Calculated properties

Crystal, Space group, Functional, Remark, Intraband plasma energy for polarisation parallel to the c axis [eV]
tetragonal LaPt₂Sn₂, "I4/mmm, No. 139", PBEsol, doubtful, 3.532